Computed values

Crystal; Space group; Case; Theory; Relative weight of the Wigner coherence term in κ_lat at 300 K (BTE with an ML interatomic potential) [%]; 4ph share of the total scattering rate of heat-carrying phonons at 300 K (phonon BTE with an ML potential) [%]; Λ50 at 300 K (phonon BTE, MLIP) [nm]
Cu3VSe2S2; P-42m, #111; temperature: 300; Boltzmann equation in PET-OMat, on a structure that the potential relaxed and DFT didn't; 2; 11; 79.6
lanthanum diselenide; P21/c, #14; temperature: 300; Boltzmann equation in PET-MAD, on a structure that the potential relaxed and DFT didn't; 6; 7; 16.5